Simulation summary

Se_Si at the PtSi(001)/Si(001) interface, 0.84×10¹⁴ per cm² by DFT-HSE06 (remark: an idealized interface; the same calculation in r2SCAN failed its lab check) → Schottky barrier height change for electrons relative to the clean interface -0.38 eV
substitutional Sc on the Ti site at the C49-TiSi2(021)/Si(110) interface, 0.6×10¹⁴ per cm² by DFT-r2SCAN (remark: an idealized interface; this method failed its lab check) → Schottky barrier height change for electrons relative to the clean interface 0.00 eV
Te_Ge at the NiGe(010)/Ge(001) interface, 1.55×10¹⁴ per cm² by DFT-r2SCAN (remark: the Fermi level reaches a band edge; a lone dopant may differ; an idealized interface; this method failed its lab check) → Schottky barrier height change for electrons relative to the clean interface -0.28 eV
H interstitial at the TiN/GaN interface with TiN(111) ∥ GaN(10-10), 3.03×10¹⁴ per cm² by DFT-HSE06 (remark: a lone dopant may differ; an idealized interface; the same calculation in r2SCAN failed its lab check on Si and Ge) → Schottky barrier height change for electrons relative to the clean interface -0.10 eV